Calculated properties

Within r²SCAN, Mg<sub>8</sub>Pt (I4/mmm, No. 139) is found to have a theoretical band gap in the presence of spin-orbit coupling of 0.00 eV.
Within r²SCAN, Sr<sub>2</sub>MgAu<sub>3</sub>Ga<sub>4</sub> (P-4m2, No. 115) is found to have a theoretical band gap in the presence of spin-orbit coupling of 0.00 eV.
La2Ir3ZnSb4 (P-4m2) was studied in r²SCAN, where its theoretical band gap in the presence of spin-orbit coupling equals 0.00 eV.
Within r²SCAN, Na<sub>3</sub>CmF<sub>8</sub> (I4/mmm, No. 139) is found to have a theoretical band gap in the presence of spin-orbit coupling of 0.00 eV.
Within r²SCAN, Sc3Pd2Pt (P-3m1) is found to have a theoretical band gap in the presence of spin-orbit coupling of 0.00 eV.
Within r2SCAN+rVV10, Cs<sub>2</sub>Pd<sub>2</sub>Au (R-3m, No. 166) is found to have a theoretical band gap in the presence of spin-orbit coupling of 0.00 eV.
Sc6Sb3As2Te (C2/m) was studied in r²SCAN, where its theoretical band gap in the presence of spin-orbit coupling equals 0.00 eV.
Within r²SCAN, Mg<sub>2</sub>Au<sub>3</sub>In (P4/mmm, No. 123) is found to have a theoretical band gap in the presence of spin-orbit coupling of 0.00 eV.
Sc<sub>3</sub>Pt<sub>4</sub>Ga<sub>4</sub> (Immm, No. 71) was studied in r²SCAN, where its theoretical band gap in the presence of spin-orbit coupling equals 0.00 eV.
Within r²SCAN, TaAu<sub>2</sub>Zn (P4/mmm, No. 123) is found to have a theoretical band gap in the presence of spin-orbit coupling of 0.00 eV.
A configurationally random alloy of Zn<sub>0.875</sub>Mg<sub>0.125</sub>GeP<sub>2</sub> (I-42d, No. 122) was studied in HSE, where its theoretical band gap in the presence of spin-orbit coupling equals 1.92 eV, its theoretical minimum direct band gap equals 2.05 eV and its theoretical band gap bowing parameter equals -0.02 eV.
SrNiIrAl<sub>5</sub> (Imm2, No. 44) was studied in r²SCAN, where its theoretical band gap in the presence of spin-orbit coupling equals 0.00 eV.